DFT results

| Formula | Space group | Method | Result | observed |
|---|---|---|---|---|
| Zr2TaAlB8 | P6/mmm | DFT-r2SCAN | convex hull distance ΔE_hull 52 meV/atom; cohesive energy of the solid 6.73 eV atom⁻¹; DOS at the Fermi level 0.19 per eV per atom; γ_bare 5.5 mJ/(mol K²); D_calc 6.92 g/cm3; formation energy E_f calculated with spin–orbit coupling (SOC) -0.693 eV atom⁻¹ | - |
| ScPd2Si | Pnma | DFT-r2SCAN | convex hull distance ΔE_hull 0.0 meV/atom; cohesive energy of the solid 5.18 eV atom⁻¹; DOS at the Fermi level 0.41 per eV per atom; γ_bare 3.84 mJ/(mol K²); D_calc 7.40 g/cm3 | - |
| CeAl2Ge2 | P-3m1 | DFT-r2SCAN | convex hull distance ΔE_hull 0.0 meV/atom; cohesive energy of the solid 4.29 eV atom⁻¹; DOS at the Fermi level 0.44 per eV per atom; γ_bare 5.25 mJ/(mol K²); D_calc 5.12 g/cm3 | - |
| Sr2ScRh4Sn3 | P-4m2 | DFT-r2SCAN | convex hull distance ΔE_hull 47 meV/atom; cohesive energy of the solid 4.66 eV atom⁻¹; DOS at the Fermi level 0.46 per eV per atom; γ_bare 10.8 mJ/(mol K²); D_calc 7.43 g/cm3; formation energy E_f calculated with spin–orbit coupling (SOC) -0.744 eV atom⁻¹ | - |
| Ba4ZnSi3 | Pmm2 | DFT-r2SCAN | convex hull distance ΔE_hull 50 meV/atom; cohesive energy of the solid 3.38 eV atom⁻¹; DOS at the Fermi level 0.28 per eV per atom; γ_bare 5.20 mJ/(mol K²); D_calc 4.40 g/cm3 | - |
| V3CSb | Cmcm | DFT-r2SCAN | convex hull distance ΔE_hull 92 meV/atom; cohesive energy of the solid 5.20 eV atom⁻¹; DOS at the Fermi level 0.61 per eV per atom; γ_bare 7.20 mJ/(mol K²); D_calc 6.93 g/cm3; formation energy E_f calculated with spin–orbit coupling (SOC) -0.361 eV atom⁻¹ | - |
| Sc2CoNi3Si4 | P-4m2 | DFT-r2SCAN | convex hull distance ΔE_hull 4 meV/atom; cohesive energy of the solid 5.32 eV atom⁻¹; DOS at the Fermi level 0.43 per eV per atom; γ_bare 10.1 mJ/(mol K²); D_calc 5.35 g/cm3 | - |
| CuGa5 | I4/mcm | DFT-r2SCAN | convex hull distance ΔE_hull 75 meV/atom; cohesive energy of the solid 2.99 eV atom⁻¹; DOS at the Fermi level 0.27 per eV per atom; γ_bare 3.78 mJ/(mol K²); D_calc 6.87 g/cm3 | - |
| Sb8S9 | R-3m | r²SCAN+rVV10 | convex hull distance ΔE_hull 79 meV/atom; cohesive energy of the solid 3.15 eV atom⁻¹; DOS at the Fermi level 0.03 per eV per atom; γ_bare 1.0 mJ/(mol K²); D_calc 4.85 g/cm3; formation energy E_f calculated with spin–orbit coupling (SOC) -0.193 eV atom⁻¹ | - |
| TiCuGaAl | Pmmm | DFT-r2SCAN | convex hull distance ΔE_hull 0.0 meV/atom; cohesive energy of the solid 4.17 eV atom⁻¹; DOS at the Fermi level 0.40 per eV per atom; γ_bare 3.76 mJ/(mol K²); D_calc 6.04 g/cm3 | - |
| CoAu2Sn6 | P21/c | DFT-r2SCAN | convex hull distance ΔE_hull 118 meV/atom; cohesive energy of the solid 3.41 eV atom⁻¹; DOS at the Fermi level 0.47 per eV per atom; γ_bare 9.99 mJ/(mol K²); D_calc 9.48 g/cm3; formation energy E_f calculated with spin–orbit coupling (SOC) 0.053 eV atom⁻¹ | - |
| Ca2Cu2Ge3 | Cmcm | DFT-r2SCAN | convex hull distance ΔE_hull 32 meV/atom; cohesive energy of the solid 3.85 eV atom⁻¹; DOS at the Fermi level 0.31 per eV per atom; γ_bare 5.11 mJ/(mol K²); D_calc 5.34 g/cm3 | - |
| TaVC | P3m1 | DFT-r2SCAN | convex hull distance ΔE_hull 58 meV/atom; cohesive energy of the solid 7.32 eV atom⁻¹; DOS at the Fermi level 0.30 per eV per atom; γ_bare 2.10 mJ/(mol K²); D_calc 10.92 g/cm3; formation energy E_f calculated with spin–orbit coupling (SOC) -0.582 eV atom⁻¹ | - |
| Y5Ru2Bi | I4/mcm | DFT-r2SCAN | convex hull distance ΔE_hull 23 meV/atom; cohesive energy of the solid 4.95 eV atom⁻¹; DOS at the Fermi level 0.87 per eV per atom; γ_bare 16.40 mJ/(mol K²); D_calc 6.88 g/cm3; formation energy E_f calculated with spin–orbit coupling (SOC) -0.502 eV atom⁻¹ | - |
| ordered Ta0.5Nb0.5B2 | Immm | DFT-r2SCAN | convex hull distance ΔE_hull 32 meV/atom; cohesive energy of the solid 7.25 eV atom⁻¹; DOS at the Fermi level 0.32 per eV per atom; γ_bare 2.31 mJ/(mol K²); D_calc 9.57 g/cm3; formation energy E_f calculated with spin–orbit coupling (SOC) -0.718 eV atom⁻¹ | - |
| CrMnPd6 | P4/mmm | DFT-r2SCAN | convex hull distance ΔE_hull 5 meV/atom; cohesive energy of the solid 4.17 eV atom⁻¹; DOS at the Fermi level 0.99 per eV per atom; γ_bare 18.72 mJ/(mol K²); D_calc 10.45 g/cm3 | - |
| Sc2AgAu3 | P4mm | DFT-r2SCAN | convex hull distance ΔE_hull 0.0 meV/atom; cohesive energy of the solid 4.28 eV atom⁻¹; DOS at the Fermi level 0.32 per eV per atom; γ_bare 4.56 mJ/(mol K²); D_calc 11.89 g/cm3; formation energy E_f calculated with spin–orbit coupling (SOC) -0.767 eV atom⁻¹ | - |
| Zn2MnAl3S8 | R-3m | DFT-r2SCAN | convex hull distance ΔE_hull 13 meV/atom; cohesive energy of the solid 4.02 eV atom⁻¹; DOS at the Fermi level 0.16 per eV per atom; γ_bare 5.2 mJ/(mol K²); D_calc 3.44 g/cm3 | - |
| LaIr | Cmcm | DFT-r2SCAN | convex hull distance ΔE_hull 61 meV/atom; cohesive energy of the solid 6.27 eV atom⁻¹; DOS at the Fermi level 0.20 per eV per atom; γ_bare 0.96 mJ/(mol K²); D_calc 11.46 g/cm3; formation energy E_f calculated with spin–orbit coupling (SOC) -0.705 eV atom⁻¹ | - |
| Sc4Ag3Zn | P4/mmm | DFT-r2SCAN | convex hull distance ΔE_hull 0.0 meV/atom; cohesive energy of the solid 3.58 eV atom⁻¹; DOS at the Fermi level 0.66 per eV per atom; γ_bare 12.32 mJ/(mol K²); D_calc 6.04 g/cm3 | - |
| MgCu2Zn2 | R-3m | DFT-r2SCAN | convex hull distance ΔE_hull 70 meV/atom; cohesive energy of the solid 2.59 eV atom⁻¹; DOS at the Fermi level 0.21 per eV per atom; γ_bare 2.45 mJ/(mol K²); D_calc 6.86 g/cm3 | - |
| Li2PuZr2S6 | C2/m | DFT-r2SCAN | convex hull distance ΔE_hull 46 meV/atom; cohesive energy of the solid 5.04 eV atom⁻¹; DOS at the Fermi level 0.32 per eV per atom; γ_bare 8.4 mJ/(mol K²); D_calc 4.57 g/cm3; formation energy E_f calculated with spin–orbit coupling (SOC) -1.810 eV atom⁻¹ | - |
| Ba2SiN2 | Cmce | DFT-r2SCAN | convex hull distance ΔE_hull 201 meV/atom; cohesive energy of the solid 4.56 eV atom⁻¹; DOS at the Fermi level 0.09 per eV per atom; γ_bare 1.00 mJ/(mol K²); D_calc 5.05 g/cm3 | - |
| Mn2SnS4 | P2/m | DFT-r2SCAN | convex hull distance ΔE_hull 106 meV/atom; cohesive energy of the solid 3.82 eV atom⁻¹; DOS at the Fermi level 0.20 per eV per atom; γ_bare 3.29 mJ/(mol K²); D_calc 4.14 g/cm3; formation energy E_f calculated with spin–orbit coupling (SOC) -0.742 eV atom⁻¹ | Mn2SnS4 (tetragonal): density = 4.15 g/cm³ (calculated from X-ray cell) |
| Li4MgMnO6 | C2 | r²SCAN+U | convex hull distance ΔE_hull 135 meV/atom; DOS at the Fermi level 0.35 per eV per atom; γ_bare 9.8 mJ/(mol K²); D_calc 3.32 g/cm3 | - |
| AuAsTe | Cm | r²SCAN+rVV10 | convex hull distance ΔE_hull 63 meV/atom; cohesive energy of the solid 3.12 eV atom⁻¹; DOS at the Fermi level 0.32 per eV per atom; γ_bare 2.25 mJ/(mol K²); D_calc 9.05 g/cm3; formation energy E_f calculated with spin–orbit coupling (SOC) 0.006 eV atom⁻¹ | - |
| La2PdSi2 | C2/m | DFT-r2SCAN | convex hull distance ΔE_hull 8 meV/atom; cohesive energy of the solid 5.18 eV atom⁻¹; DOS at the Fermi level 0.43 per eV per atom; γ_bare 5.00 mJ/(mol K²); D_calc 6.12 g/cm3 | - |
| MgAg5Al2 | I4/mmm | DFT-r2SCAN | convex hull distance ΔE_hull 34 meV/atom; cohesive energy of the solid 2.98 eV atom⁻¹; DOS at the Fermi level 0.21 per eV per atom; γ_bare 4.08 mJ/(mol K²); D_calc 7.65 g/cm3 | - |
| CaPt4Zn8 | I4/mmm | DFT-r2SCAN | convex hull distance ΔE_hull 37 meV/atom; cohesive energy of the solid 3.37 eV atom⁻¹; DOS at the Fermi level 0.33 per eV per atom; γ_bare 10.3 mJ/(mol K²); D_calc 10.78 g/cm3; formation energy E_f calculated with spin–orbit coupling (SOC) -0.535 eV atom⁻¹ | - |
| La4Si4I3 | C2/m | r²SCAN+rVV10 | convex hull distance ΔE_hull 0.0 meV/atom; cohesive energy of the solid 4.90 eV atom⁻¹; DOS at the Fermi level 0.27 per eV per atom; γ_bare 6.9 mJ/(mol K²); D_calc 5.36 g/cm3; formation energy E_f calculated with spin–orbit coupling (SOC) -1.208 eV atom⁻¹ | - |
| BaGa2Ge2 | P-3m1 | DFT-r2SCAN | convex hull distance ΔE_hull 93 meV/atom; cohesive energy of the solid 3.49 eV atom⁻¹; DOS at the Fermi level 0.15 per eV per atom; γ_bare 1.75 mJ/(mol K²); D_calc 5.64 g/cm3 | - |
| MgCuIn4 | I4/mcm | DFT-r2SCAN | convex hull distance ΔE_hull 40 meV/atom; cohesive energy of the solid 2.58 eV atom⁻¹; DOS at the Fermi level 0.32 per eV per atom; γ_bare 4.56 mJ/(mol K²); D_calc 6.85 g/cm3 | - |